r2SCAN+rVV10 gives ScWAs<sub>3</sub> [P-1, No. 2] a density ρ of 8.16 g/cm3, an energy relative to competing phases of 100 meV atom⁻¹, a crystal binding energy relative to isolated atoms of 4.96 eV per atom and a density of states at the Fermi level of 0.32 per eV per atom.

DFT-r2SCAN predicts that Ti<sub>3</sub>PdIn<sub>2</sub> [P4/mmm, No. 123] has a density ρ of 7.36 g/cm3.